Computed values

formula & space group & method & result \\
\hline
Cu2ZnGeTeS3 & Cm & r²SCAN+rVV10 & cell volume 323.0 Å³; number of atoms in the cell 16; volume per atom 20.19 Å³ \\
Y$_{2}$Co$_{2}$Zn intermetallic & P4/mbm & DFT-r2SCAN & cell volume 189.7 Å³; number of formula units Z 2 \\
CsCl-type InSe & Pm$\bar{3}$m & DFT-PBEsol & cell volume (2 atoms) 45.11 Å³ \\
Mg2Ti2Au2AgZn & P-4m2 & PET-MAD-S 1.6 (machine-learned potential) & cell volume 135.2 Å³; number of atoms in the cell 8; volume per atom 16.90 Å³ \\
In$_{5}$Bi$_{3}$ intermetallic & I4/mcm & SevenNet-0 (machine-learned potential) & cell volume 957.2 Å³; number of formula units Z 4; volume per atom 29.91 Å³ \\
NaHSe & P3112 & DFT-r2SCAN & cell volume (9 atoms) 197.5 Å³; volume per atom 21.95 Å³ \\
Si3GeS8 & I-42m & rev-vdW-DF2 & cell volume 507.2 Å³; number of atoms in the cell 24 \\
beta-Ge3N4 & P63/m & DFT-PBE & cell volume 177.7 Å³; number of atoms in the cell 14 \\
KLiZnCl$_{4}$ (potassium lithium zinc chloride) & P2$_{1}$/m & r²SCAN+rVV10 & cell volume 335.3 Å³; number of formula units Z 2 \\
CsSrP & P4/nmm & mBEEF & cell volume 238.3 Å³; number of formula units Z 2 \\
AgMoTeO$_{6}$ & P$\bar{3}$1c & DFT-r2SCAN & cell volume 241.9 Å³; number of atoms in the cell 18 \\
RbTlTi$_{2}$O$_{5}$ (rubidium thallium titanium oxide) & P2$_{1}$/c & DFT-HSE06 & cell volume (Z = 4) 593.6 Å³ \\
Sc$_{3}$Hf intermetallic & P2$_{1}$/m & DFT-PBEsol & cell volume (8 atoms) 183.3 Å³ \\
HfZrSe$_{3}$Te & Pm & PBE+D3(BJ) & cell volume 153.5 Å³; number of formula units Z 1 \\
Sm3Ru2Ge4 & C2/m & DFT-r2SCAN & cell volume 370.8 Å³; number of formula units Z 2; volume per atom 20.60 Å³ \\
AuSbO$_{2}$ & P6$_{3}$/mmc & optPBE-vdW & cell volume 143.1 Å³; number of formula units Z 2 \\